Computed values

| compound | space group | method | formation energy per atom [eV/atom] |
|---|---|---|---|
| CuTc2O8 | P-1 | r2SCAN+U+rVV10 | -1.38 |
| MnIrBr6 (manganese iridium bromide) | R-3 | PET-OMat-S (machine-learned potential) | -0.53 |
| Li2PbGeS4 | I-42m | HSE06 | -0.90 |
| C16H14CdN6S4 | P-1 | r2SCAN+rVV10 | -0.01 |
| Th-Pt-In-Sn compound ThPt15In2Sn2 | P4/mmm | r2SCAN | -0.56 |
| Pd6BiSb (palladium bismuth antimonide) | P4/mmm | r2SCAN | -0.28 |
| Mn5Si3-type Y5Si3 | - | HSE06 | -0.80 |
| Cd2HgZn2Se5 (cadmium mercury zinc selenide) | R3m | MACE-MPA-0 (machine-learned potential) | -0.56 |